CaBi2Te4 (R-3m), temperature: 300
functional: Boltzmann equation in PET-MAD, on a structure that the potential relaxed and DFT didn't
mean lattice thermal conductivity κ_L at 300 K (BTE, machine learning potential): 1.85 W/mK
highest principal lattice thermal conductivity at 300 K from the Peierls–Boltzmann equation with a machine-learned force field: 2.45 W/mK
lowest directional lattice thermal conductivity at 300 K from the Boltzmann transport equation with a machine-learning interatomic potential: 0.64 W/mK
MLIP-based Boltzmann-transport lattice thermal conductivity anisotropy (highest/lowest direction) at 300 K: 3.85
average lattice thermal conductivity without isotope scattering at 300 K from the Boltzmann transport equation with a machine-learned interatomic potential: 1.86 W/mK
average fractional linewidth Γ/ω at T = 300 K from the phonon BTE with an ML potential: 1.96 %

NaMg2InS4 (I-42m)
functional: PBEsol
incompressibility: 47 GPa

Ag2(NO3)Cl (Pnma)
functional: r2SCAN
energy above hull (E_hull): 1 meV/atom
atomisation energy per atom: 3.30 eV/atom
theoretical density: 4.99 g cm⁻³

Mg3Mn2Si4O14 (C2/c)
functional: r²SCAN+U
N_V (300 K): 5.9e+20 cm^-3
splitting between the top valence band and the next same-spin band: 0.00 eV
absolute VBM↑–VBM↓ separation: 0.57 eV

Ti2V2Ga3 (Cmmm)
functional: r2SCAN
V–V nearest-neighbor distance: 2.47 Å
Ti–V nearest-neighbor distance: 2.61 Å
Ga–Ga nearest-neighbor distance: 2.66 Å

delafossite CuGaO2, Re_Ga, 14.3% Re
functional: r2SCAN
remark: doubtful: the run may have ended in a false, metastable or unconverged electronic or spin state
net spin magnetization integrated over the cell: 2.074 μ_B
maximum local spin moment: 1.310 μ_B

La6Ge2Si (Immm)
functional: r2SCAN
Drude plasma frequency: 1.29 eV
rms electron group velocity at E_F: 1.67 ×10⁵ m/s
λ × ρ_0: 54.9 ×10⁻¹⁶ Ω m²
plasma frequency along the direction where it is lowest: 1.17 eV
largest principal value of ω_p: 1.39 eV
resistivity–mean free path product along the best axis: 48.4 ×10⁻¹⁶ Ω m²

Ag2Zn(SCN)4 (C2/c)
functional: r2SCAN
vibrational frequency with the highest IR intensity: 2188 cm-1
highest infrared intensity among the vibrational modes: 1856 km/mol
ΣI_IR: 5777 km/mol
maximum polar LO phonon wavenumber: 2216 cm-1

ordered SnTe0.5Se1.5 (Pm)
functional: HSE06
theoretical band gap energy E_g of the free-standing monolayer: 0.56 eV

Rh4PtZn5 (P4/mmm)
functional: r2SCAN
bare intraband plasma frequency ħω_p: 6.22 eV
lowest principal unscreened plasma frequency: 5.34 eV
lowest plasmon energy: 19.30 eV
plasmonic quality factor −ε_1/ε_2 at 633 nm: 0.11
solar-weighted absorptance of an optically thick sample: 36 %
fraction of daylight transmitted by a 10-nm-thick film: 28 %

GeV4Te4S4 (F-43m)
functional: r2SCAN
net magnetization: 0.0 μ_B/atom

amorphous Si0.52Al0.3B0.1Ba0.08O1.72
functional: r²SCAN+rVV10
remark: a learned potential made the glass
mean Z*_Al: 2.71 e
mean Z*_B: 2.14 e
mean Z*_Ba: 2.60 e
mean Z*_O: -1.67 e
mean Z*_Si: 3.17 e

LiBiO3 (Pccn)
functional: r2SCAN
incompressibility: 99 GPa

Ba2MgSe2I2 (I4/mmm)
functional: LAK
reciprocal of the direction-averaged inverse hole effective mass: 0.745 mₑ

ML arsenene in contact with Ir (111)
functional: r²SCAN+rVV10
unrelaxed work of separation W_sep: 2.078 J m-2
interfacial spacing: 2.229 Å
contact work function: 5.622 eV
E_vac(with sheet) − E_vac(without sheet): -0.921 eV

RbLuF4 (Cmcm)
functional: r2SCAN
average net Bader charge per Rb atom: 0.92 e
average net Bader charge per Lu atom: 2.36 e
average net Bader charge per F atom: -0.82 e